Li2SnSe3 (Cc) / r²SCAN+rVV10, an upper bound / depth of the polar well: 24.2 meV per atom / barrier to reversing the polarisation: 65.9 meV per atom
TlInSnCl6 (P312) / r²SCAN+rVV10 shifted to the HSE06 gap / refractive index at long wavelengths: 1.92 / electronic permittivity: 3.67 / refractive index at 589 nm: 1.98 / birefringence at long wavelengths: 0.037 / birefringence at 589 nm: 0.038 / Abbe number: 20
In$_2$Ca$_5$ (No. 72) / r²SCAN / field gradient Vzz (In): -0.70 ×10²¹ V/m² / field gradient's asymmetry (In): 0.91 / quadrupole coupling size (In): 13.0 MHz / highest NQR line (In): 2.01 MHz
La$_3$SbBiAs (No. 15), under 1 GPa pressure / r²SCAN / lowest optical phonon at the zone centre (negative if imaginary): 65.91 cm⁻¹
In$_2$Se (No. 164) / r²SCAN+rVV10 / states at the Fermi level: 0.29 per eV per atom
TaLiI$_6$(11-23) surface (No. 148) / r²SCAN+rVV10 / surface energy: 0.21 J/m2
C11H12O6 (P-1) / r²SCAN+rVV10 / volume: 8.7 Å³/atom
Zn$_9$Pd$_2$Y (No. 141) / r²SCAN / elastic constant (C11): 138 GPa / elastic constant (C12): 116 GPa / elastic constant (C13): 69.0 GPa / elastic constant (C33): 203 GPa / elastic constant (C44): 32.9 GPa / elastic constant (C66): 26.9 GPa
β-MoB2 (R-3m), Mo 3d5/2 core level / HSE06 / binding energy from the Fermi level: 227.10 eV
InAg$_3$Ba$_2$Ge$_4$ (No. 115) / r²SCAN / mean interband ε2 from 800 to 2500 nm: 23
BaCaFeN2 (C2/m), (001) surface / r²SCAN / surface ionization energy: 1.38 eV
NpBaLiTe$_3$ (No. 63) / r²SCAN+rVV10 shifted to the HSE06 gap / refractive index at 589 nm (along a): 2.66 / refractive index at 589 nm (along b): 2.77 / refractive index at 589 nm (along c): 2.91